Simulation summary

According to optB88-vdW, MoTa$_{2}$Ti (Fm$\bar{3}$m) (on the lattice of TiV2Mo) has a calculated energy gap of 0.0 eV.